RuAl<sub>2</sub> [Fddd]
functional: HSE06+SOC
conductivity-to-relaxation-time ratio (undoped, a direction, 300 K): 5e-05 ×10¹⁸ per Ω m s
conductivity-to-relaxation-time ratio (undoped, a direction, 600 K): 0.041 ×10¹⁸ per Ω m s
conductivity-to-relaxation-time ratio (undoped, a direction, 900 K): 0.49 ×10¹⁸ per Ω m s
relaxation-time-normalized electrical conductivity of the undoped crystal parallel to the b axis at 300 K: 2.5e-05 ×10¹⁸ per Ω m s
relaxation-time-normalized electrical conductivity of the undoped crystal parallel to the b axis at 600 K: 0.021 ×10¹⁸ per Ω m s
relaxation-time-normalized electrical conductivity of the undoped crystal parallel to the b axis at 900 K: 0.26 ×10¹⁸ per Ω m s

Ti<sub>2</sub>Ta<sub>3</sub>Ru [P6<sub>3</sub>/mmc]
functional: r2SCAN meta-GGA
CIELAB lightness L*: 79
color coordinate a*: 5
CIELAB yellow-blue coordinate b*: 3
C*<sub>ab</sub>: 6

Zn<sub>2</sub>In<sub>2</sub>N<sub>3</sub> [P-3m1]
functional: r2SCAN meta-GGA
bulk modulus: 115 GPa

Li<sub>5</sub>AgH<sub>4</sub>At<sub>2</sub> [C222]
functional: optB88-vdW
volume per atom: 16.2 A^3/atom

Hf-Al-O-N glass (cation ratio Hf:Al = 74:26, N/(N+O) = 0.34)
functional: r2SCAN+rVV10
remark: a learned potential made the glass; this method failed its lab check; its conductivities tend to be low
Allen-Feldman thermal conductivity at 100 K: 0.372 W/m-K
Allen-Feldman thermal conductivity at 150 K: 0.518 W/m-K
Allen-Feldman thermal conductivity at 200 K: 0.635 W/m-K
Allen-Feldman thermal conductivity at 250 K: 0.724 W/m-K
Allen-Feldman thermal conductivity at 400 K: 0.876 W/m-K
Allen-Feldman thermal conductivity at 500 K: 0.925 W/m-K

LiHF<sub>2</sub> [R-3m], electron transport
functional: HSE06+SOC
Seebeck coefficient (1e+18 cm⁻³ doping, 600 K): -545 μV K⁻¹
Seebeck coefficient (1e+19 cm⁻³ doping, 600 K): -348 μV K⁻¹
Seebeck coefficient (1e+20 cm⁻³ doping, 600 K): -164 μV K⁻¹
Seebeck coefficient (1e+21 cm⁻³ doping, 600 K): -46 μV K⁻¹

ordered Hf<sub>0.5</sub>Zr<sub>0.5</sub>S<sub>2</sub>, neutral V<sub>S</sub> center (next to 1 Hf and 2 Zr) in a sheet, 24-atom supercell, referenced to the pure elements
functional: r2SCAN meta-GGA
formation energy: 3.72 eV

BaIn [I4/mmm]
functional: r2SCAN meta-GGA
reflectance trough wavelength: 480 nm
R<sub>min</sub> at the reflectivity dip: 41 %

CsNpNbO6 [Imma]
functional: r2SCAN shifted to the HSE06 gap
static refractive index n(0): 2.12
electronic dielectric constant: 4.50
refractive index at a wavelength of 589 nm: 2.21
static electronic birefringence: 0.041
Δn(589 nm): 0.044
Abbe no.: 17

Ni<sub>4</sub>AuIn [F-43m], neutral Ni<sub>In</sub> center, 24-atom supercell
functional: r2SCAN meta-GGA
remark: not the ground state; doubtful
D(E) averaged from about 0.4 eV below to about 0.4 eV above E<sub>F</sub>: 1.147 states/eV per atom

MgHfN<sub>2</sub> [Pnma], absolute temperature 300 K
functional: r2SCAN meta-GGA
frequency at which the normalised accumulated lattice thermal conductivity for 100 nm crystallites reaches 50%: 94 1/cm
frequency at which the normalised accumulated lattice thermal conductivity for 100 nm crystallites reaches 90%: 201 1/cm

Bi6SiTe10 [R-3m], Bi vacancy, site 6c at 0 0 0.3, in the growth that favours it most
functional: r2SCAN+rVV10 with HSE06 band edges
remark: By its imaginary polar vibration the perfect crystal would distort at 0 K, and these numbers are for the undistorted form
formation energy E<sub>f</sub> of the defect with charge -1 for a Fermi level at the top of the valence band: 1.58 eV